Task: estimate the r2SCAN+rVV10 result for Cmcm CaPtO3(110) on F-43m ZnTe(110).
Answer: interface separation energy 1.30 J m⁻², shortest interfacial contact distance 1.88 Å and interface dipole potential step ΔV 0.51 eV

Q: What does r2SCAN+rVV10 give for the WSi2(001)/La2O2Te(101) interface, fit 2 (remark: this method failed a lab check: work of separation)?
A: The interface separation energy is 0.776 J m⁻².

Q: What does r2SCAN+rVV10 give for the PbTe(100)/trigonal Pr2O3(0001) interface?
A: The interface separation energy is 0.577 J m⁻², the shortest interfacial contact distance is 2.43 Å and the interface dipole potential step ΔV is 0.463 eV.

Q: What does r2SCAN+rVV10 give for PdSe2 (2L) (remark: this method failed a lab check: work of separation)?
A: The separation work is 0.414 J m⁻².

Q: What does r2SCAN+rVV10 give for the YPtSb(110)/Ag2MoO4(110) interface?
A: The interface separation energy is 2.05 J m⁻², the shortest interfacial contact distance is 2.23 Å and the interface dipole potential step ΔV is -1.41 eV.

Q: What does r2SCAN+rVV10 give for the Ba2OTe(001)/Ca3BiN(110) interface, fit 2?
A: The interface separation energy is 0.433 J m⁻², the shortest interfacial contact distance is 3.09 Å and the interface dipole potential step ΔV is -0.154 eV.

Task: estimate the r2SCAN+rVV10 result for the Ti(0001)/NbAs2(10-1) interface.
Answer: interface separation energy 3.87 J m⁻², shortest interfacial contact distance 2.50 Å and ΔΦ (Ti relative to NbAs2) -0.404 eV

Q: What does r2SCAN+rVV10 give for the Au(111)/NaNO3(10-14) interface, fit 2 (remark: this method failed a lab check: work of separation)?
A: The interface separation energy is 0.364 J m⁻².

Q: What does r2SCAN+rVV10 give for the CuNbO3(110)/BaHBr(001) interface?
A: The interface separation energy is 0.686 J m⁻², the shortest interfacial contact distance is 2.62 Å and the interface dipole potential step ΔV is 0.305 eV.

Task: estimate the r2SCAN+rVV10 result for the Pt(110)/Ca3BiN(110) interface (remark: this method failed a lab check: work of separation).
Answer: interface separation energy 2.65 J m⁻²

Q: What does r2SCAN+rVV10 give for the TiAlN2(001) [rock salt (100)]/CuS2(100) interface?
A: The interface separation energy is 2.14 J m⁻², the shortest interfacial contact distance is 2.44 Å and the ΔΦ (TiAlN2 relative to CuS2) is -3.69 eV.

Task: estimate the r2SCAN+rVV10 result for the Ba2ZnAs2(010)/GdNbO4(110) interface.
Answer: interface separation energy 1.07 J m⁻², shortest interfacial contact distance 2.54 Å and interface dipole potential step ΔV 0.233 eV

Q: What does r2SCAN+rVV10 give for the PdCoO2(0001)/HfB12(110) interface?
A: The interface separation energy is 5.19 J m⁻², the shortest interfacial contact distance is 2.03 Å and the ΔΦ (PdCoO2 relative to HfB12) is 0.01 eV.

Task: estimate the r2SCAN+rVV10 result for F-43m CdSe(100) on Fm-3m ScN(100).
Answer: interface separation energy 0.79 J m⁻², shortest interfacial contact distance 2.29 Å and interface dipole potential step ΔV 0.99 eV

Task: estimate the r2SCAN+rVV10 result for the Ba2MgWO6(100)/BaZnOS(010) interface.
Answer: interface separation energy 0.70 J m⁻², shortest interfacial contact distance 2.53 Å and interface dipole potential step ΔV -0.09 eV

Task: estimate the r2SCAN+rVV10 result for the RhSi(100)/IrO2(110) interface.
Answer: interface separation energy 2.57 J m⁻², shortest interfacial contact distance 1.70 Å and ΔΦ (RhSi relative to IrO2) -1.41 eV